a-(HfO2)0.81(MgO)0.164(La2O3)0.026 by r2SCAN+rVV10 (remark: a learned potential made the glass) → density 8.60 g/cm³
a-Hf0.73Al0.27O1.427N0.292 by r2SCAN+rVV10 (remark: a learned potential made the glass) → mean Born charge (Al) 3.00 e, mean Born charge (Hf) 4.87 e, mean Born charge (N) -3.00 e, mean Born charge (O) -2.45 e
Eu2MgSi2O7 (#113) by DFT-r2SCAN → bulk modulus 96 GPa
La2Fe2I (P63/mmc) by r2SCAN+rVV10 → elastic constant (C11) 90.7 GPa, elastic constant (C12) 35.3 GPa, elastic constant (C13) 26.3 GPa, elastic constant (C33) 92.4 GPa, elastic constant (C44) 25.0 GPa
La2CoCuAg (#11) by DFT-r2SCAN (remark: metallic, and in good metals electrons carry most of the heat) → bulk over shear modulus 2.78, longitudinal sound speed 3.32 km/s, transverse sound speed 1.64 km/s, mean sound speed 1.84 km/s, Debye temperature 191 K, minimum lattice thermal conductivity 0.45 W/(m K)
Ag2MgGeSeTe3 (#8) by DFT-HSE06 → mean electron mass 0.12 m_e
SrRuP (#129) by r2SCAN+rVV10 → field gradient Vzz (Sr) -5.81 ×10²¹ V/m², field gradient's asymmetry (Sr) 0.00, quadrupole coupling size (Sr) 42.9 MHz, highest NQR line (Sr) 7.15 MHz, field gradient Vzz (Ru) 4.95 ×10²¹ V/m², field gradient's asymmetry (Ru) 0.00
β-Si3N4 (P63/m), Ge on Si's site next to Si on N's site by DFT-r2SCAN (remark: Ge_Si–Si_N(+1) can rearrange into a lower defect; the host may rearrange around Ge_Si–Si_N(+1); Ge_Si–Si_N(0) can rearrange into a lower defect; Ge_Si–Si_N can rearrange into a lower defect) → metastable transition level above valence band (+1/0) 1.81 eV
Ba3InRhO6 (#167) by DFT-r2SCAN → mean Bader basin volume (Ba) 22.7 Å³, mean Bader basin volume (In) 13.5 Å³, mean Bader basin volume (Rh) 11.7 Å³, mean Bader basin volume (O) 13.4 Å³
Ca2PdCu3Sn4 (#115) by DFT-r2SCAN → plasma frequency 5.41 eV, rms Fermi velocity 7.61 ×10⁵ m/s, resistivity times mean free path 13.3 ×10⁻¹⁶ Ω m², lowest plasma frequency 4.01 eV, highest plasma frequency 5.98 eV, resistivity times mean free path along best axis 11.1 ×10⁻¹⁶ Ω m²
A15 Zr3Au by r2SCAN-L → lattice constant a 5.524 Å; vs expt.: a = 5.482 Å (A15)
NaClO2·3H2O (#2) by r2SCAN+rVV10 and r2SCAN → electron Frohlich coupling 6.32, hole Frohlich coupling 8.75, mean longitudinal polar phonon 55 meV
TlHSeO3 (#2) by DFT-r2SCAN → energy above hull 0.0 meV/atom, cohesive energy 3.49 eV/atom, density 5.96 g/cm³, formation energy with spin-orbit coupling -0.879 eV/atom
stannite-type copper zinc silicon selenide by DFT-r2SCAN → computed least direct gap 0.80 eV; vs expt.: Cu2ZnSiSe4 (wurtz-stannite, Pmn21): smallest direct gap = 2.35 eV (300 K)
BiZr2Se6 (C2/m) by r2SCAN+rVV10 → layer thickness between outermost nuclei 3.27 Å, layer strain when freed -0.8 %, layer spacing in the crystal 6.12 Å, shortest contact between layers 3.13 Å
C8H24Cl2CuN4O8 (P-1) by r2SCAN+rVV10 → elastic constant (C11) 25.2 GPa, elastic constant (C12) 13.5 GPa, elastic constant (C13) 9.1 GPa, elastic constant (C22) 36.8 GPa, elastic constant (C23) 11.9 GPa, elastic constant (C33) 18.1 GPa